DFT results

Compound; Symmetry; Method; g(E_F) [per eV per atom]
Ga2TiZr; P4/mmm, tetragonal; r²SCAN; 0.51